[revTPSS] BiAuCa2 in Fm-3m: volume = 26.8 Å³ per atom
[DFT-r2SCAN] RhPt2S4 in Imma: energy of formation = -0.46 eV per atom
[DFT-r2SCAN] La3B2N4(001) in Immm, outermost layer La, subsurface 2 N: tensile surface stress averaged over directions = 1.0 N/m
[DFT-r2SCAN] Zn2Au4Ni in I4/mmm: states at Fermi level with spin-orbit coupling = 0.22 per eV per atom
[HSE06+BSE] Sc4GaN5 in Imm2: binding energy of the lowest direct exciton = 0.353 eV, refractive index at 589 nm with excitons = 2.572
[DFT-r2SCAN] BaYGe4N7 in P63mc (remark: signs depend on the cell's orientation): piezoelectric stress coefficient (e15) = -0.04 C/m², piezoelectric stress coefficient (e31) = -0.21 C/m², piezoelectric stress coefficient (e33) = 0.35 C/m²
[DFT-PBEsol] AuK2As in Cmcm (remark: doubtful): static permittivity = 13.2
[DFT-r2SCAN] RhCrSrP2 in I-4m2: elastic constant (C11) = 180 GPa, elastic constant (C12) = 55.0 GPa, elastic constant (C13) = 56.3 GPa, elastic constant (C33) = 89.2 GPa, elastic constant (C44) = 32.2 GPa, elastic constant (C66) = 75.0 GPa
[r2SCAN+U+rVV10] Fe2KCsBr8 in P-1: mean electron mass = 35.00 electron masses
[DFT-r2SCAN] Si4C3Ge in I-42m, [110] axis strained uniaxially by +1%: volume = 12.6 Å³ per atom
[DFT-PBEsol] RbLi7O4 in P-43m: energy of formation = -1.49 eV per atom
[DFT-HSE06] low quartz (silica), Mg substitutional on Si paired with Li in an interstitial position (remark: the host may rearrange around Mg_Si–Li_i(+2); shallow levels aren't counted): highest stable charge = 2 e
[DFT-PBEsol] RhZrHf4 in P4/mmm: density of states within about 0.2 eV of the Fermi level = 1.018 states/eV per atom, shear modulus (Hill average) = 51.30 GPa, Young's modulus (Hill average) = 135.4 GPa, elastic constant C11 = 206.1 GPa, elastic constant C12 = 83.00 GPa, elastic constant C13 = 102.8 GPa
[DFT-r2SCAN] Sn4GaPt3Sr2 in P-4m2: unscreened plasma energy of free electrons = 4.81 eV, least unscreened plasma energy over polarisations = 3.44 eV, lowest plasmon = 12.36 eV, plasmonic quality −ε1/ε2 at 633 nm = 0.61, sunlight absorbed by an opaque piece = 38 %, daylight through a 10 nm film = 35 %
[DFT-r2SCAN] ZrEuAs2 in R-3m: states at the Fermi level per eV per atom of its element (Eu 5d) = 0.098, states at the Fermi level per eV per atom of its element (Eu 4f) = 1.20, states at the Fermi level per eV per atom of its element (Zr 4d) = 0.24, states at the Fermi level per eV per atom of its element (As 4s) = 0.001, states at the Fermi level per eV per atom of its element (As 4p) = 0.11
[r2SCAN+U+rVV10] NiTl2As2O6 in P-1: nearest neighbours (As–O) = 1.68 Å, nearest neighbours (Ni–O) = 1.91 Å, nearest neighbours (Tl–O) = 2.60 Å
[DFT-r2SCAN] Ni3Nb(0001) in R-3m, slab thickness = 6.4 Å: mean distance to the nearest neighbour = 2.525 Å, distance between the film's outermost nuclei = 4.306 Å, shortest distance between two atoms = 2.519 Å
[EAM (force field)] PdPtTiMg in F-43m: lowest optical phonon at the zone centre (negative if imaginary) = 115.4 cm⁻¹
[DFT-r2SCAN] Hg4S2SeTe in P3m1: volume = 29.3 Å³ per atom
[DFT-r2SCAN] MoFe2Rh5 in I4/mmm: largest spin moment within a sphere = 3.26 μB
[DFT-r2SCAN] Ag2IrY8 in C2/m: mean Bader basin volume (Y) = 21.4 Å³, mean Bader basin volume (Ir) = 46.0 Å³, mean Bader basin volume (Ag) = 40.9 Å³
[DFT-r2SCAN] CrFeMnCoN4 in P3m1 (remark: the magnetic order is undecided): largest atomic moment = 2.64 μB, magnetisation = 0.00 T, size of the spin polarisation at Fermi level = 0.00 %, lead of parallel spins over the best other order = -2 meV per magnetic atom
[r2SCAN+rVV10] a-Al22.6Si9.3Ti5.2O62.9 (remark: a learned potential made the glass; this method failed its lab check; its conductivities tend to be low): Allen-Feldman thermal conductivity at 300 K = 1.19 W/(m K), thermal diffusivity at 300 K = 0.521 mm²/s
[r2SCAN with HSE06 band edges] t-aluminium fluoride, Ge substitutional on Al, direct coordinates 0.25 0.25 0.09, Wyckoff symbol 2c: zero phonon line (hole capture at charge -1) = 5.65 eV, relaxation energy (hole capture at charge -1) = 2.36 eV, mean phonon energy (hole capture at charge -1) = 61 meV, lower bound on the Huang Rhys factor (hole capture at charge -1) = 38.5, emission peak if radiative (hole capture at charge -1) = 3.29 eV